Task: estimate the r²SCAN+rVV10 result for Cs2Hg2PdCl8 (C2/m).
Answer: energy above hull 0.0 meV/atom, cohesive energy 2.72 eV/atom, density 4.69 g/cm³ and formation energy with spin-orbit coupling -1.333 eV/atom

Task: estimate the r2SCAN meta-GGA result for CuPO3 (R-3).
Answer: energy above hull 73 meV/atom, cohesive energy 4.86 eV/atom and density 3.08 g/cm³